Computed values

| Compound | Symmetry | Theory | Result |
|---|---|---|---|
| AlPbP | R3m, No. 160 | SCAN+rVV10 | volume of the unit cell (hexagonal axes) 455.7 Å³; number of atoms in the cell 18 |
| LaPdSn | P-62m, No. 189 | PBEsol | volume of the unit cell 208.6 Å³; number of atoms in the cell 9 |
| TaVSe5 | Pm, No. 6 | PBE | volume of the unit cell 236.7 Å³; number of formula units Z 1 |
| Hg4SnSe5 | I4/mmm | HSE06 | volume of the unit cell (20 atoms) 481.6 Å³; volume per atom 24.08 Å³ |